DFT results

Within HSE06, SnPd6La2Ge (space group C2/m) is found to have a conventional cell volume (20 atoms) of 417.1 Å³ and a volume per atom of 20.85 Å³.
Within PBEsol, PbSn2Si (space group R3m) is found to have a cell volume V (hexagonal axes) of 391.1 Å³ and a number of formula units Z of 3.
Co3FeNi2 (space group P3m1) was studied in PBEsol, where its volume of the unit cell equals 63.01 Å³, its number of atoms in the cell equals 6 and its volume per atom equals 10.50 Å³.
Ru6WTa5 (space group Immm) was studied in PET-OMat-S (machine-learned potential), where its conventional cell volume equals 380.7 Å³ and its number of formula units Z equals 2.
KLaS2 (space group R-3m) was studied in r2SCAN+D3(BJ)-ATM, where its cell volume V (hexagonal axes) equals 344.4 Å³ and its number of formula units Z equals 3.
Sr5SSe4 (space group Immm) was studied in HSE06, where its cell volume equals 603.6 Å³ and its number of formula units Z equals 2.
Co2MoTa3 (space group Fmm2) was studied in r2SCAN, where its volume of the unit cell (Z = 4) equals 358.3 Å³ and its volume per atom equals 14.93 Å³.
Within PBEsol, RbCsF4 (space group Cmmm) is found to have a unit-cell volume of 233.6 Å³ and a number of atoms in the cell of 12.
Within r2SCAN, V3CdHgAgSr2O12 (space group Ibca) is found to have a unit cell volume of 2232 Å³ and a number of formula units Z of 8.
SiGe5P8 (space group Pm) was studied in PBE, where its conventional cell volume equals 326.2 Å³, its number of atoms in the cell equals 14 and its volume per atom equals 23.30 Å³.
Within PBEsol, CrPr7Cs24O24 (space group Cm) is found to have a volume of the unit cell of 3039 Å³ and a number of atoms in the cell of 112.
Within r2SCAN, Ni2Y6S (space group P21/c) is found to have a cell volume of 456.7 Å³ and a number of atoms in the cell of 18.